formula; symmetry; theory; result
LiCmMo2O8; I-4; r2SCAN meta-GGA; sizes of spin moments (with spin-orbit coupling, Cm) 6.30 μB
Cs3Rb3Zn2O5; Cm; r2SCAN shifted to the HSE06 gap; "onset of direct absorption at 1 per μm 3.19 eV; theoretical onset above band gap 0.15 eV; onset of direct absorption at 10 per μm 4.00 eV; direct absorption at 589 nm 0.00 per μm; efficiency of an ideal solar cell 0.5 μm thick by direct absorption 2.7 %"